compound; space group; theory; result
CsKReS4; P21/m; HSE06; size of the largest magnetic moment inside any rhenium atomic sphere 0.46 μ_B
ordered ZrGe₀.₅Si₀.₅; P2₁/m; r²SCAN; "occupation n_4d per Zr atom 3.2; DOS-weighted average of E − EF over occupied Zr 4d states -2.44 eV; occupation n_4s per Ge atom 1.3; DOS-weighted average of E − EF over occupied Ge 4s states -9.80 eV; occupation n_4p per Ge atom 2.9; DOS-weighted average of E − EF over occupied Ge 4p states -3.91 eV"